First-principles data

Q: What does r²SCAN+SOC give for monoclinic cobalt diphosphide (CoP2) (P2_1/c) (remark: The undoped crystal's own electrons and holes change the coefficient by 10 μV/K or more up to 10¹⁹ per cm³ at 600 K and up to 10²⁰ at 900 K, and the second set's often at heavier doping and lower temperature too. Those values hang on the gap, and on giving electrons and holes the same relaxation time. r2SCAN usually makes a gap too narrow. HSE06 gives these bands a gap of 0.77 eV)?
A: The undoped conductivity over relaxation time (third, 300 K) is 4.9e-05 ×10¹⁸ per Ω m s, the undoped conductivity over relaxation time (third, 600 K) is 0.038 ×10¹⁸ per Ω m s and the undoped conductivity over relaxation time (third, 900 K) is 0.47 ×10¹⁸ per Ω m s.

Task: estimate the r²SCAN with HSE06 band edges result for Si on P's site in SrAgP (P63/mmc) (in the growth that favours it most).
Answer: formation energy with Fermi level in mid gap -0.05 eV

Task: estimate the DFT-r2SCAN result for cubic Fe7Cu (Fm-3m).
Answer: volume 12 Å³/atom

Q: What does r²SCAN+U give for monoclinic NaSrCrF6 (P2_1/c)?
A: The vibrational free energy (50 K) is 49 meV/atom, the vibrational free energy (100 K) is 46 meV/atom, the vibrational free energy (200 K) is 32 meV/atom, the vibrational free energy (298 K) is 9 meV/atom, the vibrational free energy (600 K) is -100 meV/atom and the vibrational free energy (1000 K) is -302 meV/atom.

Task: estimate the DFT-r2SCAN result for rhombohedral Co3Ga4 (R-3m) (remark: without LO-TO splitting).
Answer: highest zone-center phonon frequency 264 cm-1

Task: estimate the r²SCAN+U result for triclinic Cu6CoF12 (P-1).
Answer: mean Bader basin volume (Cu) 10.6 Å³, mean Bader basin volume (Co) 9.0 Å³ and mean Bader basin volume (F) 12.4 Å³

Task: estimate the HSE06+SOC result for conduction electrons in monoclinic Ge3Se2S (C2/m).
Answer: highest power factor over relaxation time (with a coefficient of at least 100 microvolt per K, 300 K) 9.7 ×10¹⁰ W/(m K² s)

Q: What does DFT-HSE06 give for monoclinic Ag5Cu2F12 (C2/m)?
A: The computed band gap is 0.0 eV.

Task: estimate the DFT-r2SCAN result for LaAg2GeSi (I4mm).
Answer: field gradient Vzz (La) 3.97 ×10²¹ V/m², field gradient's asymmetry (La) 0.00, quadrupole coupling size (La) 19.8 MHz, highest NQR line (La) 4.23 MHz, field gradient Vzz (Ag) -3.53 ×10²¹ V/m² and field gradient's asymmetry (Ag) 0.57

Q: What does SCAN+rVV10 give for CaTi2In3Ga (Fmm2)?
A: The density of states within about 0.4 eV of the Fermi level is 0.743 states/eV per atom and the energy of mixing from CaTi2Ga4 and CaTi2In4 in the I4/mmm structure is 19.77 meV/atom.

Task: estimate the r²SCAN+U result for trigonal Ba3In2PuO9 (P-3m1).
Answer: electrons per atom (filled shells, Pu 6d) 1.8, band centre from the valence band top (filled shells, Pu 6d) -3.54 eV, electrons per atom (filled shells, Pu 5f) 4.7, band centre from the valence band top (filled shells, Pu 5f) -2.14 eV, electrons per atom (filled shells, O 2p) 4.9 and band centre from the valence band top (filled shells, O 2p) -2.07 eV

Task: estimate the r²SCAN+rVV10 result for C12H12FeN10O2 (P21/c).
Answer: formation energy -0.1 eV/atom